Ba4GeO12Si3 [P1] by DFT-HSE06 → cell volume V 328.8 Å³, number of atoms in the cell 20
Hf2RhTi [P4/mmm] by r²SCAN-L → cell volume V (Z = 1) 73.58 Å³, volume per atom 18.39 Å³
Cs8I8O48Sn7Te [C2] by DFT-r2SCAN → cell volume V 2683 Å³, number of atoms in the cell 144
Co2FeTe4 [C2/m] by MACE-MPA-0 (machine-learned potential) → cell volume V 282.3 Å³, number of atoms in the cell 14
AuPdSn8 [C222] by DFT-PBEsol → cell volume V (20 atoms) 483.4 Å³
AsCaFZn [P4/nmm] by PET-MAD-S 1.6 (machine-learned potential) → cell volume V (Z = 2) 139.3 Å³, volume per atom 17.41 Å³
Ce2O9P2 [Cmce] by DFT-r2SCAN → cell volume V 811.2 Å³, number of formula units Z 4
Zn [Fm-3m] by DFT-PBEsol → cell volume V 56.77 Å³, number of atoms in the cell 4
CoMnPr [Ima2] by DFT-PBE → cell volume V (12 atoms) 190.7 Å³
Cr2STe2 [Pbcn] by r²SCAN+rVV10 → cell volume V (20 atoms) 432.0 Å³
GePt [P6_3/mmc] by DFT-r2SCAN → cell volume V 68.52 Å³, number of atoms in the cell 4
S4Sn3Zn [R-3m] by DFT-r2SCAN → cell volume V (hexagonal axes) 536.2 Å³, number of atoms in the cell 24, volume per atom 22.34 Å³
GeSi2 [Imm2] by PET-MAD-S 1.6 (machine-learned potential) → cell volume V (Z = 4) 251.6 Å³
BrCl4Pb2Tl [C2/m] by r²SCAN+rVV10 → cell volume V (16 atoms) 457.4 Å³
Si2H12B2N2 [P21/c] by r²SCAN+rVV10 → cell volume V (Z = 2) 327.4 Å³
S8Te3Tl4 [R32] by DFT-PBE → cell volume V (hexagonal axes, Z = 3) 1346 Å³
MgTe [P6_3/mmc] by r²SCAN+rVV10 → cell volume V 207.9 Å³, number of formula units Z 4, volume per atom 25.99 Å³
RbScTe2 [R-3m] by DFT-HSE06 → cell volume V (hexagonal axes) 410.5 Å³, number of formula units Z 3
In4S4Sn [Pa-3] by r²SCAN+rVV10 → cell volume V 1914 Å³, number of atoms in the cell 72
LaAu5Zn [I-4m2] by DFT (LDA) → cell volume V 261.4 Å³, number of formula units Z 2
Al10NbW [R-3] by DFT-r2SCAN → cell volume V (hexagonal axes) 558.3 Å³, number of formula units Z 3
O12V6W [R-3] by DFT-PBEsol → cell volume V (hexagonal axes) 563.2 Å³, number of formula units Z 3
MgInAlO4 [R3m] by SevenNet-l3i5 (machine-learned potential) → cell volume V (hexagonal axes) 242.3 Å³, number of atoms in the cell 21, volume per atom 11.54 Å³
GeSi5 [C2/m] by DFT-PBEsol → cell volume V 490.6 Å³, number of atoms in the cell 24, volume per atom 20.44 Å³
Bi2Pb5Po2S6 [P-3m1] by r²SCAN+rVV10 → cell volume V (15 atoms) 426.6 Å³
GeNiPdSi [Pm] by DFT-r2SCAN → cell volume V (Z = 2) 112.4 Å³
NiO [R-3m] by DFT-PBEsol → cell volume V (hexagonal axes, 6 atoms) 52.44 Å³
Lu2Bi2AsCl [P3m1] by r²SCAN+D3(BJ) → cell volume V 339.4 Å³, number of atoms in the cell 12, volume per atom 28.29 Å³
PtInPb [Imma] by PET-OMat-S (machine-learned potential) → cell volume V 279.2 Å³, number of atoms in the cell 12
PdGaAl [Pnma] by DFT-r2SCAN → cell volume V 205.8 Å³, number of formula units Z 4, volume per atom 17.15 Å³
CdS5Zn4 [P3m1] by PET-OMat-S (machine-learned potential) → cell volume V 426.5 Å³, number of formula units Z 2
Ag2CdMg [P4/mmm] by DFT-r2SCAN → cell volume V 73.51 Å³, number of formula units Z 1